Calculated properties

[PET-MAD-S 1.6 (machine-learned potential)] MoTiCN in R3m: unit cell volume (hexagonal axes, 12 atoms) = 120.2 Å³
[DFT (LDA)] MoWSe2Te2 in P3m1: unit cell volume (6 atoms) = 130.8 Å³
[DFT-r2SCAN] PtZnS2 in P4_2/mmc: cell volume V (8 atoms) = 153.4 Å³
[DFT-r2SCAN] ZnSn2S2Se in Cmc2_1: cell volume (24 atoms) = 677.2 Å³
[PET-OMat-S+D3(BJ) (machine-learned potential)] BSe in P-3m1: unit cell volume = 63.90 Å³, number of atoms in the cell = 4
[DFT-r2SCAN] Rh6CaSi3As in P-6m2: unit cell volume (Z = 1) = 161.7 Å³, volume per atom = 14.70 Å³
[DFT-r2SCAN] Ti2Nb3Pd in P-1: cell volume (12 atoms) = 203.5 Å³
[DFT-PBE] MgDyLaBaSeS4 in Cmc2_1: volume of the unit cell (36 atoms) = 910.4 Å³
[DFT-r2SCAN] La5RuS4 in I4/m: unit cell volume (Z = 2) = 522.0 Å³, volume per atom = 26.10 Å³
[DFT-r2SCAN] VGaLiO4 in C2: unit-cell volume = 283.9 Å³, number of atoms in the cell = 28
[DFT-PBEsol] InAg3 in Cm: volume of the conventional unit cell (Z = 6) = 434.0 Å³, volume per atom = 18.09 Å³
[DFT-PBE] AuNi2SrGe in P4/nmm: unit cell volume = 186.6 Å³, number of atoms in the cell = 10